First-principles data

When anti-K2NiF4-type Bi2Ca4O is calculated with DFT (PBEsol), the unit cell volume (14 atoms) is 360.5 Å³.
When SnPdAg2 (F-43m) is calculated with DFT (r2SCAN), the cell volume V is 282.9 Å³ and the number of atoms in the cell is 16.
We ran DFT (r2SCAN) on NaLiB12C2 (Imma) and found that its unit cell volume is 463.4 Å³ and its number of formula units Z is 4.
When CoMn5 (P-62m) is calculated with MEAM (force field), the conventional cell volume (6 atoms) is 72.43 Å³ and the volume per atom is 12.07 Å³.
When KClF2 (R-3m) is calculated with DFT (PBEsol), the cell volume (hexagonal axes, 12 atoms) is 274.2 Å³.
When PdRhBa2 (R3m) is calculated with HISS+SOC, the cell volume (hexagonal axes) is 459.6 Å³ and the number of formula units Z is 3.
When BeKAsO4 (P6_3) is calculated with DFT (r2SCAN), the unit cell volume (Z = 2) is 187.6 Å³.
When Co2Mn (P-3m1) is calculated with DFT (r2SCAN), the volume of the conventional unit cell is 30.16 Å³, the number of formula units Z is 1 and the volume per atom is 10.05 Å³.